Simulation summary

crystal	symmetry	case	theory	remark	result
Ni2CoAl4	No. 123	-	PBEsol	-	average volume per atom 12.9 Å³/atom
Sc4Bi2AsSe	P2/m	-	r2SCAN	-	ratio of absorption cross-section to particle volume for a small sphere suspended in water at wavelengths of 400 to 700 nm 13 μm²/μm³; ratio of absorption cross-section to particle volume for a small sphere suspended in water at wavelengths of 700 to 1350 nm 6.5 μm²/μm³
chalcopyrite cadmium silicon diphosphide	-	-	a thermal average over PBEsol's bands (fitted to HSE06's, with spin-orbit coupling)	-	conduction-band conductivity mass m*σ based on HSE06 band energies 0.353 mₑ; conductivity effective mass of holes from the HSE06 band structure 0.453 mₑ
trinickel bis(orthophosphate)	No. 14	-	r2SCAN+U shifted to the HSE06 gap	-	refractive index n (λ → ∞) 1.76; optical dielectric constant 3.10; refractive index at 589 nm 1.78; long-wavelength refractive-index anisotropy 0.018; optical birefringence at 589 nm 0.021; constringence 47
In2GaN2As	No. 156	+3% shear strain between [1-100] and [11-20]	MACE-MPA-0 (machine-learned potential)	without LO-TO splitting	highest Γ-point phonon frequency 535 cm-1
I41/amd ThSiO4(100) on Fm-3m GeTe(111)	-	-	r2SCAN+rVV10 with HSE06 band edges	-	VBM of ThSiO4 relative to GeTe -4.56 eV; CBM of ThSiO4 relative to GeTe 1.97 eV
BaCuSeF	P4/nmm	-	r2SCAN + spin-orbit coupling	-	Seebeck coefficient Sa of the undoped material at 900 K -446 μV K⁻¹; thermopower S (undoped, c direction, 900 K) -1054 μV K⁻¹
Ga5P2As2Sb	No. 119	-	r2SCAN	-	min. optical phonon freq. at Γ (imag. as negative) 55.69 cm-1; mean κ_lat (T = 300 K) 26.55 W/m-K; lattice thermal conductivity perpendicular to the c axis at 300 K 31.01 W/m-K; direction-averaged lattice contribution to the thermal conductivity at 300 K with every element isotopically pure 27.19 W/m-K